Simulation summary

* largely disordered LuRu in contact with amorphous ZrO2, with 2 interfacial O atoms per nm²: DFT-r2SCAN (remark: a learned potential made the glass) work function of the parted electrode 3.505 eV, unrelaxed work of separation 5.349 J/m²
* Pt3Ca in contact with amorphous Al2O3: DFT-r2SCAN (remark: a learned potential made the glass) work function of the parted electrode 2.70 eV, unrelaxed work of separation 2.23 J/m²
* Pt3W on amorphous HfO2: DFT-r2SCAN (remark: a learned potential made the glass) work function of the parted electrode 4.972 eV, unrelaxed work of separation 1.855 J/m²
* Al3Ti on amorphous HfO2: DFT-r2SCAN (remark: a learned potential made the glass) work function of the parted electrode 4.070 eV, unrelaxed work of separation 2.187 J/m²
* BiPt in contact with amorphous Al2O3: DFT-r2SCAN (remark: a learned potential made the glass) work function of the parted electrode 3.866 eV, unrelaxed work of separation 0.153 J/m²
* crystalline ScTaC2 in contact with amorphous Al2O3, with 2 interfacial O atoms per nm²: DFT-r2SCAN (remark: a learned potential made the glass) work function of the parted electrode 4.582 eV, unrelaxed work of separation 3.281 J/m²
* Cu on amorphous HfSiO4: DFT-r2SCAN (remark: a learned potential made the glass) work function of the parted electrode 4.282 eV, unrelaxed work of separation 0.787 J/m²
* largely disordered CrTl in contact with amorphous Al2O3, with 7 interfacial O atoms per nm²: DFT-r2SCAN (remark: a learned potential made the glass) work function of the parted electrode 3.947 eV
* crystalline Ta3NbN4 on amorphous Al2O3 with 7 O/nm² between them: DFT-r2SCAN (remark: a learned potential made the glass) work function of the parted electrode 6.374 eV
* crystalline Nb3ZrN4 in contact with amorphous ZrO2, with 2 interfacial O atoms per nm²: DFT-r2SCAN (remark: a learned potential made the glass) work function of the parted electrode 4.829 eV, unrelaxed work of separation 3.947 J/m²
* Ir3Ti in contact with amorphous Al2O3: DFT-r2SCAN (remark: a learned potential made the glass) work function of the parted electrode 4.296 eV, unrelaxed work of separation 1.937 J/m²
* largely disordered TiTl in contact with amorphous HfO2, with 4.5 interfacial O atoms per nm²: DFT-r2SCAN (remark: a learned potential made the glass) work function of the parted electrode 4.164 eV
* crystalline Mo3Cu on amorphous ZrO2 with 4.5 O/nm² between them: DFT-r2SCAN (remark: a learned potential made the glass) work function of the parted electrode 5.271 eV, unrelaxed work of separation 2.651 J/m²
* Ru in contact with amorphous Al2O3: DFT-r2SCAN (remark: a learned potential made the glass) work function of the parted electrode 4.488 eV, unrelaxed work of separation 1.596 J/m²